We ran r2SCAN with HSE06 band edges on a Sb dopant on a Sn site in SrSnP$_2$O$_8$ (#15) and found that its charge-state transition level (-/+) referenced to the VBM is 3.54 eV and its charge-state transition level (-/+) under the CBM is 2.28 eV.
When C4H12AuN (P4/nmm) is calculated with HSE06, the computed direct gap E$_g$^dir is 3.88 eV, the computed band gap with SOC is 3.76 eV and the computed minimum direct band gap with spin-orbit coupling is 3.76 eV.
When NaKBr$_2$ (#166) is calculated with r2SCAN+rVV10, the E$_f$ is -1.88 eV/atom.
When PbLaPaO2 (I4mm) is calculated with r2SCAN, the n(O 2p) per atom summed over filled states is 4.6 and the occupied O 2p band center relative to the Fermi level is -5.91 eV.
We ran r2SCAN+U on farringtonite-type MgCo$_2$P$_2$O$_8$ and found that its pressure coefficient of the band gap dE_g/dP is -10.3 meV/GPa, its computed derivative of the band gap with respect to ln V is 0.83 eV, its computed rate of change of the minimum vertical gap with the natural logarithm of volume is 0.85 eV, its log-log slope of magnetic moment versus volume is 0.01 and its B is 80.2 GPa.
Experimentally, VBr2 (P-3m1) has a density of 4.58 g/cm³ (298 K). We ran r2SCAN+U+rVV10 on vanadium(II) bromide (#164) and found that its energy above the convex hull is 0.0 meV/atom and its mass per unit volume is 4.56 g/cm³.
When MgAu2Al (Fm-3m) is calculated with r2SCAN, the atomic volume is 16.7 Å3/atom.
When δ-Ni$_2$Si(001) deposited on hexagonal AgCoO$_2$(0001) is calculated with r2SCAN+rVV10, the closest atomic contact across the interface is 2.49 Å and the interface dipole is 0.176 eV.
We ran HSE06 on Cs2Sc2TiS6 (C2/m) and found that its computed energy band gap is 1.97 eV.
We ran r2SCAN on TlZr$_4$B$_7$ (#187) and found that its atomic volume is 12.0 Å3/atom.
When C16H12N8S2 (P-1) is calculated with r2SCAN+rVV10 shifted to the HSE06 gap, the long-wavelength index of refraction is 1.99, the optical permittivity ε$_{opt}$ is 3.96, the refractive index at a wavelength of 589 nm is 2.15, the long-wavelength Δn is 0.415, the birefringence Δn at 589 nm is 0.674 and the E$_{onset}$ (direct absorption, α = 1/μm) is 2.82 eV.
We ran r2SCAN with HSE06 band edges on Mn on Ga's site in AgHg2GaS4 (I-42m) (remark: further charges may be stable) and found that its 0–0 transition energy for electron capture starting from charge state +1 is 0.70 eV, its E$_{rel}$ (e⁻ capture at q = +1) is 0.21 eV, its average phonon energy for electron capture in charge state +1 is 28 meV and its emission peak energy for radiative electron capture in charge state +1 is 0.49 eV.